Computed values

When As2 F7 Na1 [Imm2] is calculated with r2SCAN+rVV10, the cell volume is 269.8 Å³ and the number of formula units Z is 2.